Simulation summary

With r²SCAN with HSE06 band edges, we obtain for an arsenic-on-phosphorus antisite defect in monoclinic As3 P1 Si2 Zn2 (C2) (at the defect's most favorable μ limit) a formation energy at the VBM for charge state 0 of -0.01 eV.
With r²SCAN+rVV10 with HSE06 band edges, we obtain for a selenium monovacancy in monoclinic Bi3 In1 Se8 Sn2 (C2/m) (4i site, fractional coordinates 0.12, 0, 0.46, growth regime where this defect forms most readily) (remark: further charges may be stable) a formation energy at the VBM for charge state +2 of 0.06 eV, a formation energy at the VBM for charge state +1 of 0.70 eV and a formation energy at the VBM for charge state 0 of 1.35 eV.
Calculations on Se on Zn's site in Zn4Se3S (P-43m) (in the growth that favours it most) with r²SCAN with HSE06 band edges (remark: further charges may be stable) yield a formation energy at the VBM for charge state +2 of 1.00 eV, a formation energy at the VBM for charge state +1 of 1.21 eV, a formation energy at the VBM for charge state 0 of 1.80 eV, a formation energy at the VBM for charge state -1 of 3.79 eV and a formation energy at the VBM for charge state -2 of 5.68 eV.
Calculations on a magnesium-for-copper substitution in argyrodite Cu8SiSe6 (Pmn21) (lattice site 2a (0 0.09 0), growth environment most favourable for its incorporation) with r²SCAN with HSE06 band edges (remark: By its imaginary polar vibration the perfect crystal would distort at 0 K, and these numbers are for the undistorted form) yield a formation energy at the VBM for charge state +1 of 0.19 eV and a formation energy at the VBM for charge state 0 of 1.48 eV.